Compound & Symmetry & Theory & Remark & Result \\
\hline
ScHf2Sn & Cmcm & r2SCAN & - & g(E$_F$) 0.52 per eV per atom \\
Sc2Pd3Si2 & Pbam & r2SCAN & metallic, and in good metals electrons carry most of the heat & B/G 1.91; P-wave velocity V$_P$ 6.04 km/s; transverse elastic wave velocity v$_t$ 3.36 km/s; Debye velocity 3.74 km/s; Debye temperature 441 K; κ$_{min}$ 1.1 W m-1 K-1 \\
NiSi(001)/GdTaO$_4$(001) junction & - & r²SCAN+rVV10 & this method failed a lab check: work of separation & work of separation W$_{sep}$ 1.44 J/m^2 \\
tetragonal Ga$_2$IrNiLa & P4/nmm & r2SCAN & - & shear modulus 45.8 GPa; elastic modulus 122 GPa; Poisson's ratio (μ) 0.33; ρ$_{calc}$ 9.76 g/cm^3; incompressibility K 122 GPa; universal anisotropy index (5G_V/G$_R$ + K$_V$/K$_R$ − 6) 0.09 \\